DFT results

Calculations on intermetallic Sc$_6$MnCu$_5$ (No. 71) with r2SCAN meta-GGA yield an elastic stiffness constant C$_{11}$ of 143 GPa, an elastic stiffness constant C$_{12}$ of 68.8 GPa, an elastic stiffness constant C$_{13}$ of 54.3 GPa, an elastic stiffness constant C$_{22}$ of 127 GPa, an elastic stiffness constant C$_{23}$ of 69.3 GPa and an elastic stiffness constant C$_{33}$ of 145 GPa.

Calculations on Rh (111) on a trigonal La$_2$O$_3$ (0001) substrate with r2SCAN+rVV10 with HSE06 band edges (remark: this method failed a lab check: a barrier's change between two metals on one substrate) yield an n-SBH of 2.80 eV and a p-SBH of 2.48 eV.

Calculations on BaCoSeSO$_8$ (No. 8) (spin-parallel state) with DFT (PBEsol) yield a max. atomic spin moment m$_s$ of 2.564 μ_B.

With r2SCAN+rVV10, we obtain for C$_{25}$H$_{30}$Cl$_2$FeN$_6$O$_8$ (No. 1) a m$_e$* (DOS) of 6.5 mₑ, an effective DOS N$_c$ (T = 300 K) of 4.2e+20 cm⁻³, a CB1–CB2 separation of 0.20 eV, a hole mass of 20 mₑ, a valence-band density-of-states effective mass of 14 mₑ and a hole effective density of states (Nv) at 300 K of 1.3e+21 cm⁻³.

Calculations on intermetallic PdAu$_6$Zn (No. 139) with r2SCAN meta-GGA yield a palladium 4d density of states at the Fermi energy per eV per palladium atom of 0.25, a gold 5d density of states at the Fermi energy per eV per gold atom of 0.096 and a zinc 3d density of states at the Fermi energy per eV per zinc atom of 0.007.

With r2SCAN meta-GGA, we obtain for LaYSb$_2$O$_8$ (No. 82) an elastic stiffness constant C$_{11}$ of 229 GPa, an elastic stiffness constant C$_{12}$ of 122 GPa, an elastic stiffness constant C$_{13}$ of 78.6 GPa, an elastic stiffness constant C$_{33}$ of 189 GPa, an elastic stiffness constant C$_{44}$ of 37.6 GPa and an elastic stiffness constant C$_{66}$ of 45.6 GPa.

With HSE06+D3(BJ), we obtain for TiWS$_2$Se$_2$ (No. 164) an atomic volume of 18.5 Å³ per atom.

Calculations on the lanthanum scandium hafnium arsenide La$_2$ScHfAs$_4$ (No. 10) with r2SCAN meta-GGA yield a hyperbolic bandwidth of 0.00 eV and a mean interband ε″ (800–2500 nm) of 3.1.